- BaSn(AsO4)2 (space group C2/m), (001) surface, ending in half a plane of Ba over O, from the bulk band edges: r2SCAN E<sub>vac</sub> − E<sub>VBM</sub> 4.77 eV
- rhombohedral K2Sn2O3 (space group R-3m), (01-12) surface, ending in half a plane of K2O over Sn2O2, from the bulk band edges: HSE06 E<sub>vac</sub> − E<sub>VBM</sub> 2.67 eV
- ZnBeSe2 (space group Pmc21), (100) surface, ending in ZnSe over BeSe, from the bulk band edges: HSE06 E<sub>vac</sub> − E<sub>VBM</sub> 6.02 eV
- Hf<sub>2</sub>NiRuSb<sub>2</sub>(001) slab (space group I-42d), top layer Ni (out of NiRu), then Hf<sub>2</sub>Sb<sub>2</sub>, from the bulk band edges: r2SCAN E<sub>vac</sub> − E<sub>VBM</sub> 4.16 eV